DFT results

Task: estimate the PBEsol result for CdNTi3 (Pm-3m, no. 221).
Answer: direction-averaged Drude plasma frequency 2.896 eV, ρ × λ (directional average) 13.04 10⁻¹⁶ Ω m², νH 0.278, longitudinal wave velocity of the polycrystalline aggregate 6.745 km/s, polycrystalline transverse sound velocity 3.743 km/s and θD from elastic constants 513.2 K

Q: What does PBEsol give for AuGeSc (P63mc, no. 186) (-4.5% biaxial (0001) strain at constant perpendicular cell length)?
A: The direction-averaged Drude plasma frequency is 1.520 eV, the ab-plane unscreened plasma frequency is 1.639 eV, the Drude plasma energy ħω_p along the c axis is 1.250 eV, the ρ × λ (directional average) is 63.80 10⁻¹⁶ Ω m², the basal-plane ρλ is 73.67 10⁻¹⁶ Ω m² and the out-of-plane (c-axis) ρλ product is 50.31 10⁻¹⁶ Ω m².

Task: estimate the PBEsol result for gray antimony (Sb).
Answer: direction-averaged Drude plasma frequency 2.486 eV, ab-plane unscreened plasma frequency 2.705 eV, Drude plasma energy ħω_p along the c axis 1.974 eV, ρ × λ (directional average) 73.04 10⁻¹⁶ Ω m² and basal-plane ρλ 67.25 10⁻¹⁶ Ω m²

Q: What does PBEsol give for Sb2Ti (I4/mcm, no. 140)?
A: The direction-averaged Drude plasma frequency is 1.601 eV, the ab-plane unscreened plasma frequency is 1.520 eV, the Drude plasma energy ħω_p along the c axis is 1.750 eV, the ρ × λ (directional average) is 69.29 10⁻¹⁶ Ω m², the basal-plane ρλ is 83.14 10⁻¹⁶ Ω m² and the out-of-plane (c-axis) ρλ product is 51.97 10⁻¹⁶ Ω m².

Q: What does r2SCAN give for Cu3Pt (Pm-3m, no. 221)?
A: The direction-averaged Drude plasma frequency is 6.805 eV and the ρ × λ (directional average) is 8.806 10⁻¹⁶ Ω m².

Task: estimate the PBEsol result for AuGeLu (P63mc, no. 186).
Answer: direction-averaged Drude plasma frequency 1.686 eV, ab-plane unscreened plasma frequency 1.863 eV, Drude plasma energy ħω_p along the c axis 1.260 eV, ρ × λ (directional average) 80.83 10⁻¹⁶ Ω m², basal-plane ρλ 68.85 10⁻¹⁶ Ω m² and out-of-plane (c-axis) ρλ product 123.9 10⁻¹⁶ Ω m²

Q: What does r2SCAN give for C2V (P6/mmm, no. 191) (using the VB2 cell parameters) (remark: doubtful)?
A: The direction-averaged Drude plasma frequency is 8.621 eV, the ab-plane unscreened plasma frequency is 8.677 eV, the Drude plasma energy ħω_p along the c axis is 8.509 eV, the ρ × λ (directional average) is 4.036 10⁻¹⁶ Ω m², the basal-plane ρλ is 3.918 10⁻¹⁶ Ω m² and the out-of-plane (c-axis) ρλ product is 4.296 10⁻¹⁶ Ω m².

Q: What does r2SCAN give for Mo2TaW (Fm-3m, no. 225)?
A: The direction-averaged Drude plasma frequency is 7.427 eV, the ρ × λ (directional average) is 7.871 10⁻¹⁶ Ω m², the νH is 0.306, the longitudinal wave velocity of the polycrystalline aggregate is 5.486 km/s, the polycrystalline transverse sound velocity is 2.903 km/s and the θD from elastic constants is 382.1 K.

Task: estimate the r2SCAN result for B2 IrAl (Pm-3m) (-0.5% biaxial strain in the (001) plane).
Answer: direction-averaged Drude plasma frequency 4.351 eV, ab-plane unscreened plasma frequency 4.288 eV, Drude plasma energy ħω_p along the c axis 4.475 eV, ρ × λ (directional average) 24.33 10⁻¹⁶ Ω m², basal-plane ρλ 25.91 10⁻¹⁶ Ω m² and out-of-plane (c-axis) ρλ product 21.68 10⁻¹⁶ Ω m²